| compound | symmetry | method | net moment [μB per atom] |
|---|---|---|---|
| Cs₂Ni₃S₄ | Fmmm | DFT (r2SCAN) | 0.00 |